Computed values

1. HfZr2Ru5Si2 (P4/mbm): r2SCAN average volume of hafnium atoms by Bader partitioning 12.8 Å^3, average volume of zirconium atoms by Bader partitioning 13.4 Å^3, average volume of ruthenium atoms by Bader partitioning 19.5 Å^3, average volume of silicon atoms by Bader partitioning 9.9 Å^3
2. LiScU2O4Cl8 (C2): r2SCAN+rVV10 G 7 GPa, Young's modulus E 18 GPa
3. Fe2B2O5 (iron pyroborate) (P-1): r2SCAN+U magnetic moment per atom 0.0 μ_B/atom
4. Ba3AlP3 (Cmce), holes: HSE06+SOC thermopower at 300 K for a doping level of 1e+18 cm⁻³ 573 uV/K, thermopower at 300 K for a doping level of 1e+19 cm⁻³ 376 uV/K, thermopower at 300 K for a doping level of 1e+20 cm⁻³ 190 uV/K, thermopower at 300 K for a doping level of 1e+21 cm⁻³ 56 uV/K
5. Y4GaPSe2 (P2/m): r2SCAN minimum yttrium–phosphorus bond distance d_min 2.82 Å, minimum yttrium–gallium bond distance d_min 2.84 Å, minimum yttrium–selenium bond distance d_min 2.92 Å
6. V2RhPt9 (P4/mmm): r2SCAN (remark: metallic, and in good metals electrons carry most of the heat) B/G 2.39, v_l 4.64 km/s, shear wave velocity 2.41 km/s, average speed of sound 2.69 km/s, Θ_D 327 K, theoretical minimum κ_L 0.87 W/(m·K)
7. ScIrGe (P4/nmm): r2SCAN unscreened plasma energy of the conduction electrons 2.57 eV, smallest eigenvalue of the unscreened plasma frequency tensor 2.29 eV, lowest volume plasmon energy E_p 15.85 eV, solar absorptance of an opaque sample 52 %, T_vis of a 10 nm film 25 %, width of the hyperbolic frequency range 0.00 eV
8. TlY(BO3)2 (R-3): r2SCAN m_e* 0.87 m_e
9. Li8Be5(BO3)6 (P-1): HSE06 theoretical smallest direct gap 7.78 eV, theoretical E_g^SOC 7.67 eV
10. BaGa2As2O7 (R32): r2SCAN formation energy -2.0 eV per atom
11. Y8As4PSe3 (R-3m): r2SCAN absorptive part ε_2 of the interband dielectric function averaged from 800 to 2500 nm 0.66
12. LiSb3O4Br2 (Amm2), (100) in-plane biaxial strain of +1%: r2SCAN+D4+SOC theoretical minimum vertical band gap 2.803 eV
13. Cu2ZnSiSSe3 (Cm), (001) in-plane biaxial strain of +1.6%: PBE0 theoretical band gap 2.3 eV
14. BeSO4 (beryllium sulphate) (I-4): r2SCAN E_ST (electron localised on a metal or metalloid) 0.00 eV
15. BeP2 (beryllium diphosphide) (C2/c): HSE06+SOC intrinsic electrical conductivity divided by the relaxation time at 900 K 0.00094 ×10¹⁸ per Ω m s
16. Fe2RhPd3 (Cmmm): r2SCAN incompressibility 190 GPa
17. Zr3AuIn2 (P4/mmm), (100) face, outermost layer AuIn2, subsurface 3 Zr: r2SCAN workfunction 4.4 eV
18. Ti4RhPd (P4/mmm), -3% biaxial strain in the (001) plane, other dimensions held: PBEsol softest optical mode frequency at q = 0 (negative if unstable) 112.9 cm⁻¹
19. Zr3BBi (Cmcm): r2SCAN unscreened plasma energy of the conduction electrons 3.40 eV, smallest eigenvalue of the unscreened plasma frequency tensor 3.02 eV, lowest volume plasmon energy E_p 16.99 eV, solar absorptance of an opaque sample 50 %, T_vis of a 10 nm film 27 %, width of the hyperbolic frequency range 0.00 eV
20. Li4PdGeO6 (C2): r2SCAN average Bader charge of Li 0.90 e, average Bader charge of Pd 1.44 e, average Bader charge of Ge 2.48 e, average Bader charge of O -1.25 e
21. half-Heusler GdPdBi, calculated at 300 K: r2SCAN+rVV10 50% thermal conductivity accumulation frequency 55 cm⁻¹, 90% thermal conductivity accumulation frequency 110 cm⁻¹
22. Bi2Te3 (bismuth(III) telluride) (R3m): GW (G0W0@r2SCAN) theoretical smallest direct gap 0.79 eV, renormalisation factor Z at the valence-band maximum 0.76, QP weight at the CBM 0.78 [expt.: Bi2Te3 (R-3m): smallest direct gap 0.18 eV]
23. HfPdAgAl (F-43m), (110) face, 9.1 Å thick layer: HSE06 theoretical band gap 0.0 eV
24. TaTi5C2 (Pm): PBEsol crystal density 6.447 g/cc, ⟨d_NN⟩ 2.087 Å, cell length a 3.067 Å, unit-cell parameter b 4.155 Å, cell length c 8.981 Å, β (conventional cell) 90.23 °
25. C2H8ClN5O (P-1): r2SCAN+D4 theoretical minimum vertical band gap 4.831 eV
26. Ni3Pt4B2 (C2/m): r2SCAN average Bader charge of Ni 0.25 e, average Bader charge of Pt -0.27 e, average Bader charge of B 0.16 e
27. IrPdSi (Pnma): r2SCAN G 56.8 GPa, Young's modulus E 157 GPa, lateral contraction ratio ν 0.38, crystal density 12.8 g/cc, B 208 GPa, universal anisotropy index (5G_V/G_R + K_V/K_R − 6) 0.61
28. NaPrO2 (I41/amd), Zr incorporated on the Pr sublattice (Zr_Pr): r2SCAN with HSE06 band edges (remark: further charges may be stable) unpaired electron count excluding 4f shells at charge +1 0.00, unpaired electron count excluding 4f shells at charge 0 1
29. C4H7BrClNS2 (Cc): r2SCAN+SOC (remark: doubtful: it includes the strain energy of another functional's geometry) formation energy -0.2 eV per atom
30. AgCd2AtO6 (R3): r2SCAN DOS(E_F) (with SOC) 0.19 per eV per atom
31. BaThTe4 (C2/m): r2SCAN+rVV10 Ba 5d partial density of states at the Fermi level per eV per Ba atom 0.018, Th 6d partial density of states at the Fermi level per eV per Th atom 0.030, Th 5f partial density of states at the Fermi level per eV per Th atom 0.079, Te 5s partial density of states at the Fermi level per eV per Te atom 0.004, Te 5p partial density of states at the Fermi level per eV per Te atom 0.089
32. RbK2Br3 (P-3m1): r2SCAN+rVV10 formation energy relative to the convex hull 3 meV atom⁻¹, crystal binding energy relative to isolated atoms 3.17 eV per atom, crystal density 3.05 g/cc